Calculations on MnCo4Ni3 (space group P-4m2) with MEAM (force field) yield a unit cell volume (8 atoms) of 89.05 Å³.
With PET-MAD-S 1.6 (machine-learned potential), we obtain for In12C2PN3 (space group P1) a volume of the conventional unit cell of 330.9 Å³ and a number of atoms in the cell of 18.
Calculations on ordered CuCo4In2.5Ga0.5 (space group I4/mmm) with DFT-r2SCAN yield a unit cell volume of 446.1 Å³, a number of atoms in the cell of 32 and a volume per atom of 13.94 Å³.
Calculations on TiPtZn2 (space group Fm-3m) with DFT-PBEsol yield a unit-cell volume of 224.3 Å³, a number of formula units Z of 4 and a volume per atom of 14.02 Å³.
Calculations on Mo4CoRh (space group F-43m) with DFT-r2SCAN yield a conventional cell volume of 371.3 Å³, a number of formula units Z of 4 and a volume per atom of 15.47 Å³.
With DFT-r2SCAN, we obtain for rocksalt SnTe a unit cell volume (Z = 4) of 258.4 Å³ and a volume per atom of 32.30 Å³.
With r²SCAN+SOC, we obtain for ScPdAu (space group I4mm) a unit cell volume of 105.0 Å³ and a number of formula units Z of 2.
With DFT-r2SCAN, we obtain for InZrSeS (space group R3m) a unit cell volume (hexagonal axes) of 296.0 Å³ and a number of formula units Z of 3.
With vdW-DF-cx, we obtain for phenakite (Be2SiO4) a unit cell volume (hexagonal axes) of 1129 Å³, a number of atoms in the cell of 126 and a volume per atom of 8.960 Å³.
With DFT-HSE06, we obtain for NaGaIn2Br6 (space group R-3) a unit cell volume (hexagonal axes) of 957.8 Å³, a number of atoms in the cell of 30 and a volume per atom of 31.93 Å³.
With DFT-r2SCAN, we obtain for BiNbO4 (space group I4_1/a) a unit cell volume (24 atoms) of 321.3 Å³ and a volume per atom of 13.39 Å³.
Calculations on Pd with GFN1-xTB (tight binding) yield a conventional cell volume of 63.32 Å³ and a number of atoms in the cell of 4.
With DFT-r2SCAN, we obtain for Ag3In5 (space group Cm) a unit cell volume of 357.3 Å³, a number of atoms in the cell of 16 and a volume per atom of 22.33 Å³.
With DFT-HSE06, we obtain for In2S2Se (space group Cc) a cell volume V (Z = 4) of 572.6 Å³ and a volume per atom of 28.63 Å³.
With r²SCAN+rVV10, we obtain for Hg2GeSiAs4 (space group I-4) a volume of the conventional unit cell of 391.2 Å³ and a number of atoms in the cell of 16.
Calculations on PtLi (space group Pm-3m) with optB86b-vdW yield a cell volume V (Z = 1) of 25.24 Å³.
With DFT-PBE, we obtain for Na2InSn (space group P63/mmc) a unit-cell volume (Z = 2) of 238.4 Å³ and a volume per atom of 29.80 Å³.
Calculations on TiPtAu (space group P4/nmm) with PET-OMat-S (machine-learned potential) yield a volume of the unit cell of 98.99 Å³ and a number of atoms in the cell of 6.
Calculations on ScNb2Mo (space group Immm) with PET-MAD-S 1.6 (machine-learned potential) yield a unit cell volume (Z = 2) of 148.3 Å³.
Calculations on Co3Ni2 (space group P4/mmm) with PET-OMat-S (machine-learned potential) yield a volume of the unit cell (Z = 2) of 108.3 Å³ and a volume per atom of 10.83 Å³.
With DFT-r2SCAN, we obtain for Ta3Te (space group Pm-3n) a conventional cell volume (8 atoms) of 146.5 Å³ and a volume per atom of 18.31 Å³.
Calculations on In5SnBi2AsTe (space group P1) with DFT-r2SCAN yield a unit cell volume of 355.7 Å³ and a number of formula units Z of 1.
Calculations on KAg2PSe4 (space group I-42m) with DFT-HSE06 yield a conventional cell volume of 426.7 Å³ and a number of formula units Z of 2.
Calculations on NaRhSe2 (space group R-3m) with DFT-PBEsol yield a volume of the conventional unit cell (hexagonal axes, 12 atoms) of 241.0 Å³.
Calculations on Ti3Ta2Ru5 (space group P2/m) with DFT-r2SCAN yield a cell volume of 149.8 Å³ and a number of atoms in the cell of 10.
Calculations on RePt2 (space group I4/mmm) with DFT-PBE yield a conventional cell volume (6 atoms) of 91.74 Å³.
Calculations on La3Mg2Au3In (space group Amm2) with DFT-r2SCAN yield a conventional cell volume of 456.7 Å³ and a number of formula units Z of 2.
With PBE+D3(BJ), we obtain for AuInSSe (space group P3m1) a unit cell volume of 104.2 Å³ and a number of formula units Z of 1.
With DFT-PBEsol, we obtain for MnP-type WP a cell volume of 114.2 Å³, a number of atoms in the cell of 8 and a volume per atom of 14.27 Å³.
Calculations on Li5YS4 (space group P2/m) with r²SCANh yield a unit cell volume of 173.9 Å³, a number of formula units Z of 1 and a volume per atom of 17.39 Å³.
Calculations on Li4CuBr5 (space group R3m) with DFT-HSE06 yield a unit cell volume (hexagonal axes) of 741.7 Å³ and a number of atoms in the cell of 30.
Calculations on BaSn2Ge (space group I-42m) with DFT-PBEsol yield a unit-cell volume (Z = 8) of 900.0 Å³ and a volume per atom of 28.13 Å³.